Calculated properties

We ran r²SCAN+rVV10 on palladium monogermanide (101) on a lead sulfide (111) substrate and found that its shortest distance across is 2.41 Å and its interface dipole is 0.842 eV. When Fm-3m Pt(110) on R-3m CuAlO2(01-12) is calculated with r²SCAN+rVV10, the shortest distance across is 2.17 Å and the interface dipole is 1.08 eV. When I4/mmm MoSi2(001) on P63/m Ti3Se4(10-10), fit 2 is calculated with r²SCAN+rVV10, the shortest distance across is 2.41 Å and the contact potential is 0.966 eV. When Ti3InN (100) on a cubic germanium telluride (100) substrate, lattice match 3 is calculated with r²SCAN+rVV10, the shortest distance across is 2.50 Å and the interface dipole is -0.554 eV.